{"compound": "Fe2Mn", "space_group": "C2/m", "system": "-1.5% uniaxial strain along [010]", "method": "PBEsol+DMFT", "Sommerfeld parameter γ [mJ/(mol K²)]": 24.378}
{"compound": "Ba28In11", "space_group": "Imm2", "method": "DFT (r2SCAN)", "E_hull [meV per atom]": 0.0, "cohesive energy [eV per atom]": 2.53, "D(E_F) [per eV per atom]": 0.51, "bare linear specific-heat coefficient γ_b [mJ/(mol K²)]": 47.2, "density [g/cm³]": 4.60}
{"compound": "BaNi2In", "space_group": "Cmcm", "method": "DFT (r2SCAN)", "E_hull [meV per atom]": 107, "cohesive energy [eV per atom]": 3.62, "D(E_F) [per eV per atom]": 0.61, "bare linear specific-heat coefficient γ_b [mJ/(mol K²)]": 5.72, "density [g/cm³]": 6.41}
{"compound": "Zr3FeAl3Ge2", "space_group": "P-62m", "method": "DFT (r2SCAN)", "E_hull [meV per atom]": 41, "cohesive energy [eV per atom]": 5.10, "D(E_F) [per eV per atom]": 0.46, "bare linear specific-heat coefficient γ_b [mJ/(mol K²)]": 9.81, "density [g/cm³]": 6.03}
{"compound": "zinc blende BeS", "method": "r2SCAN+rVV10, quasi-harmonic to first order, at constant pressure, with the electrons' part, if any", "constant-pressure heat capacity C_p at 300 K computed with the r2SCAN functional [J/(mol K)]": 36.4, "lab value": "heat capacity = 34.1 J/(mol K) (298 K)"}
{"compound": "BaLaCuTe3", "space_group": "Pnma", "method": "r2SCAN+rVV10", "constant-volume heat capacity at 50 K [J/(mol K)]": 83.4, "constant-volume heat capacity at 100 K [J/(mol K)]": 126.0, "constant-volume heat capacity at 200 K [J/(mol K)]": 143.4, "constant-volume heat capacity at 298 K [J/(mol K)]": 146.4, "constant-volume heat capacity at 600 K [J/(mol K)]": 148.8, "constant-volume heat capacity at 1000 K [J/(mol K)]": 149.4}
{"compound": "CdBeAuInTe4", "space_group": "I-4", "method": "a learned potential, harmonic, on a structure that the potential relaxed and DFT didn't", "upper-to-lower edge frequency ratio of the lowest phonon band gap (machine-learning potential, 1 if no gap)": 1.11, "E_ZP (ML potential) [meV per atom]": 27.5, "MLIP vibrational entropy S_vib at 298 K [J/(mol K)]": 336.8}
{"compound": "TaMo5", "space_group": "C2/m", "method": "DFT (r2SCAN)", "E_hull [meV per atom]": 1, "cohesive energy [eV per atom]": 6.11, "D(E_F) [per eV per atom]": 0.48, "bare linear specific-heat coefficient γ_b [mJ/(mol K²)]": 6.72, "density [g/cm³]": 11.45, "energy of formation including the spin-orbit interaction [eV per atom]": -0.097}
{"compound": "CaScO(BO3)", "space_group": "Pnma", "method": "r2SCAN, harmonic", "upper-to-lower edge frequency ratio of the lowest phonon band gap (r2SCAN, 1 if no gap)": 1.02, "zero-point vibrational energy (ZPVE) from the r2SCAN meta-GGA [meV per atom]": 87.2, "lattice vibrational entropy (r2SCAN, T = 298 K) [J/(mol K)]": 112.0}
{"compound": "HfCoNiGa", "space_group": "F-43m", "system": "(110) facet, 4.2 Å film", "method": "PBEsol+DMFT", "Sommerfeld parameter γ [mJ/(mol K²)]": 8.780}
{"compound": "amorphous As41Ge18Te41", "method": "r2SCAN+rVV10", "remark": "a learned potential made the glass", "phonon entropy at 300 K [k_B per atom]": 5.21, "vibrational zero-point energy [meV per atom]": 23.8}
{"compound": "Ba2AgGa", "space_group": "P21/m", "method": "DFT (r2SCAN)", "E_hull [meV per atom]": 37, "cohesive energy [eV per atom]": 2.79, "D(E_F) [per eV per atom]": 0.35, "bare linear specific-heat coefficient γ_b [mJ/(mol K²)]": 3.28, "density [g/cm³]": 5.27}
{"compound": "Ca2As", "space_group": "I4/mmm", "method": "r2SCAN+rVV10", "E_hull [meV per atom]": 47, "cohesive energy [eV per atom]": 3.63, "D(E_F) [per eV per atom]": 0.20, "bare linear specific-heat coefficient γ_b [mJ/(mol K²)]": 1.41, "density [g/cm³]": 3.19}
{"compound": "LaTh3N4", "space_group": "Cmmm", "system": "element: Th", "method": "r2SCAN, harmonic", "upper-to-lower edge frequency ratio of the lowest phonon band gap (r2SCAN, 1 if no gap)": 1.14, "zero-point vibrational energy (ZPVE) from the r2SCAN meta-GGA [meV per atom]": 39.9, "lattice vibrational entropy (r2SCAN, T = 298 K) [J/(mol K)]": 234.4, "r2SCAN Th-projected mean phonon frequency ⟨ω⟩ [cm^-1]": 110, "average force constant of the Th atoms from the r2SCAN meta-GGA [N/m]": 182, "square root of the one-axis MSD of thorium atoms at 0 K calculated with the r²SCAN functional [Å]": 0.027}
{"compound": "Ti3NbZn", "space_group": "C2/m", "method": "DFT (r2SCAN)", "E_hull [meV per atom]": 49, "cohesive energy [eV per atom]": 4.45, "D(E_F) [per eV per atom]": 0.91, "bare linear specific-heat coefficient γ_b [mJ/(mol K²)]": 10.75, "density [g/cm³]": 5.97}
{"compound": "HfTiB4", "space_group": "P6/mmm", "system": "2 + 2 superlattice", "method": "PBEsol+DMFT", "Sommerfeld parameter γ [mJ/(mol K²)]": 1.830}
{"compound": "VPtGa", "space_group": "F-43m", "method": "PET-OMAD-S (machine-learned potential)", "minimum optical phonon frequency ω_min at the Γ point (imaginary modes negative) [cm^-1]": 212.6, "orientation-averaged linear thermal expansion coefficient α_L(300 K) [10⁻⁶/K]": 8.261, "mode-averaged Grüneisen parameter at T = 300 K": 1.793, "C_p at 300 K [J/(mol K)]": 70.41, "standard entropy at 298.15 K [J/(mol K)]": 93.24}
{"compound": "Co2CuSn", "space_group": "P4/mmm", "method": "PBEsol+DMFT", "Sommerfeld parameter γ [mJ/(mol K²)]": 32.620}
{"compound": "Y3Zr2N4", "space_group": "P-3m1", "method": "r2SCAN+rVV10", "E_hull [meV per atom]": 44, "cohesive energy [eV per atom]": 6.71, "D(E_F) [per eV per atom]": 0.22, "bare linear specific-heat coefficient γ_b [mJ/(mol K²)]": 4.59, "density [g/cm³]": 6.17}
{"compound": "Ir2VSi", "space_group": "P4/mmm", "method": "DFT (r2SCAN)", "E_hull [meV per atom]": 74, "cohesive energy [eV per atom]": 6.53, "D(E_F) [per eV per atom]": 0.36, "bare linear specific-heat coefficient γ_b [mJ/(mol K²)]": 3.36, "density [g/cm³]": 14.28, "energy of formation including the spin-orbit interaction [eV per atom]": -0.612}
{"compound": "Ca5Si2N6", "space_group": "C2/c", "method": "DFT (r2SCAN)", "lattice vibrational entropy at 50 K [J/(mol K)]": 13, "lattice vibrational entropy at 100 K [J/(mol K)]": 55, "lattice vibrational entropy at 200 K [J/(mol K)]": 152, "lattice vibrational entropy at 298 K [J/(mol K)]": 238, "lattice vibrational entropy at 600 K [J/(mol K)]": 426, "lattice vibrational entropy at 1000 K [J/(mol K)]": 584}
{"compound": "Ag6AlF12", "space_group": "R-3", "method": "DFT (r2SCAN)", "lattice vibrational entropy at 50 K [J/(mol K)]": 89, "lattice vibrational entropy at 100 K [J/(mol K)]": 228, "lattice vibrational entropy at 200 K [J/(mol K)]": 454, "lattice vibrational entropy at 298 K [J/(mol K)]": 616, "lattice vibrational entropy at 600 K [J/(mol K)]": 927, "lattice vibrational entropy at 1000 K [J/(mol K)]": 1165}
{"compound": "MnPdPt2", "space_group": "P4/mmm", "method": "DFT (r2SCAN)", "E_hull [meV per atom]": 0.0, "cohesive energy [eV per atom]": 5.14, "D(E_F) [per eV per atom]": 0.79, "bare linear specific-heat coefficient γ_b [mJ/(mol K²)]": 7.48, "density [g/cm³]": 15.38, "energy of formation including the spin-orbit interaction [eV per atom]": -0.452}
{"compound": "La5ZnIn4", "space_group": "P4/mmm", "method": "DFT (r2SCAN)", "E_hull [meV per atom]": 18, "cohesive energy [eV per atom]": 3.65, "D(E_F) [per eV per atom]": 0.61, "bare linear specific-heat coefficient γ_b [mJ/(mol K²)]": 14.3, "density [g/cm³]": 6.73}
{"compound": "V6SiSb", "space_group": "Pm-3", "method": "DFT (r2SCAN)", "E_hull [meV per atom]": 25, "cohesive energy [eV per atom]": 4.77, "D(E_F) [per eV per atom]": 1.06, "bare linear specific-heat coefficient γ_b [mJ/(mol K²)]": 20.00, "density [g/cm³]": 6.84, "energy of formation including the spin-orbit interaction [eV per atom]": -0.368}
{"compound": "LaPdIn2", "space_group": "Cmcm", "method": "DFT (r2SCAN)", "lattice vibrational entropy at 50 K [J/(mol K)]": 30.0, "lattice vibrational entropy at 100 K [J/(mol K)]": 78.0, "lattice vibrational entropy at 200 K [J/(mol K)]": 140.4, "lattice vibrational entropy at 298 K [J/(mol K)]": 178.8, "lattice vibrational entropy at 600 K [J/(mol K)]": 247.6, "lattice vibrational entropy at 1000 K [J/(mol K)]": 298.4}
{"compound": "AgNiTe", "space_group": "P4/nmm", "method": "DFT (r2SCAN)", "E_hull [meV per atom]": 111, "cohesive energy [eV per atom]": 3.28, "D(E_F) [per eV per atom]": 0.52, "bare linear specific-heat coefficient γ_b [mJ/(mol K²)]": 3.69, "density [g/cm³]": 8.74, "energy of formation including the spin-orbit interaction [eV per atom]": -0.012}
{"compound": "amorphous Si0.83Zr0.09Al0.08O1.96", "method": "r2SCAN+rVV10", "remark": "a learned potential made the glass; the cells have voids", "phonon entropy at 300 K [k_B per atom]": 1.76, "vibrational zero-point energy [meV per atom]": 101}
{"compound": "Sr3Ir4Sn4", "space_group": "I-43m", "method": "DFT (r2SCAN)", "E_hull [meV per atom]": 0.0, "cohesive energy [eV per atom]": 4.85, "D(E_F) [per eV per atom]": 0.69, "bare linear specific-heat coefficient γ_b [mJ/(mol K²)]": 17.8, "density [g/cm³]": 9.37, "energy of formation including the spin-orbit interaction [eV per atom]": -0.571}
{"compound": "GaRuO4", "space_group": "P21/c", "method": "harmonic phonons in HSE06 (as a correction to r2SCAN's, with PBEsol+U's Born charges)", "vibrational contribution to the entropy at T = 298 K at the HSE06 level [J/(mol K)]": 96.6, "lattice heat capacity at 298 K from HSE06 harmonic phonons [J/(mol K)]": 108.6, "high-to-low edge ratio of the lowest-lying vibrational band gap with the HSE06 hybrid functional (1 for a gapless spectrum)": 1, "highest Γ-point phonon frequency without LO-TO splitting (HSE06) [cm^-1]": 821, "wavenumber of the largest imaginary mode at the HSE06 level (written as negative, 0 if absent) [cm^-1]": 0, "lowest HSE06 optical phonon frequency at Γ (negative if imaginary) [cm^-1]": 127}
{"compound": "TiAgCu4", "space_group": "F-43m", "method": "PBEsol+DMFT", "Sommerfeld parameter γ [mJ/(mol K²)]": 15.156}
{"compound": "Ru2AlSi2", "space_group": "P-3m1", "method": "PBEsol+DMFT", "Sommerfeld parameter γ [mJ/(mol K²)]": 7.710}